First-principles data

* tetragonal MoFe2Pt3 (P4/mmm): EAM (force field) unit-cell volume (6 atoms) 82.78 Å³, volume per atom 13.80 Å³
* monoclinic CuPt3AuS4 (P2_1): PBEsol cell volume (Z = 2) 309.2 Å³
* GeSi3 (C2/m): r2SCAN unit cell volume 331.7 Å³, number of atoms in the cell 16
* SrPbTiSnO6 (Pmm2): r2SCAN unit cell volume 129.9 Å³, number of formula units Z 1
* cubic Ti2Fe (Fd-3m): SevenNet-l3i5 (machine-learned potential) unit-cell volume 1408 Å³, number of atoms in the cell 96, volume per atom 14.67 Å³
* monoclinic Ta3Ni4Ir3Pt2 (C2/m): r2SCAN cell volume 332.9 Å³, number of formula units Z 2, volume per atom 13.87 Å³
* hexagonal Hf4C2AsS (P-6m2): LDA unit cell volume (Z = 1) 117.2 Å³
* rhombohedral PbBiTe2 (R-3m): r2SCAN cell volume (hexagonal axes, 12 atoms) 406.2 Å³, volume per atom 33.85 Å³
* BaCo2O4 (C2/m): r²SCAN+U conventional cell volume 429.2 Å³, number of formula units Z 4
* ZrSnO3 (P21/c): r2SCAN unit-cell volume (Z = 4) 319.0 Å³
* SrPd6Ag6 (Immm): r2SCAN volume of the unit cell (26 atoms) 463.3 Å³
* NbMoSn2 (R-3m): r2SCAN cell volume (hexagonal axes, 156 atoms) 3079 Å³
* tetragonal Ti5VFe4 (P4/mmm): r2SCAN unit-cell volume (10 atoms) 132.9 Å³
* hexagonal NiCuAl6 (P-6m2): EAM (force field) conventional cell volume 133.2 Å³, number of atoms in the cell 8, volume per atom 16.66 Å³
* monoclinic MgSn2CdTe4 (P2/m): PBEsol conventional cell volume 230.8 Å³, number of formula units Z 1
* tetragonal Rh2CoSn (I4/mmm): PET-OMat-S (machine-learned potential) conventional cell volume 119.1 Å³, number of formula units Z 2
* trigonal Ta3Co7FeAl (P3m1): EAM (force field) conventional cell volume 157.0 Å³, number of formula units Z 1
* tetragonal Ba4AgCu3S4F4 (P-42m): HSE06 volume of the conventional unit cell (Z = 1) 316.2 Å³
* Ti4AlN3 (P63/mmc): HSE06 volume of the conventional unit cell (Z = 2) 177.2 Å³, volume per atom 11.07 Å³
* B2 NiGa (Pm-3m): r2SCAN unit cell volume (2 atoms) 23.82 Å³
* orthorhombic CdZnTeS (Pmm2): HSE06 conventional cell volume 108.3 Å³, number of atoms in the cell 4, volume per atom 27.07 Å³
* thortveitite-type Sc2Ge2O7: r2SCAN unit-cell volume (22 atoms) 274.3 Å³, volume per atom 12.47 Å³
* rhombohedral MnFe2Ni2 (R-3m): PBEsol unit cell volume (hexagonal axes) 162.2 Å³, number of atoms in the cell 15
* hexagonal CoFe (P-6m2): SevenNet-l3i5 (machine-learned potential) volume of the unit cell (2 atoms) 22.07 Å³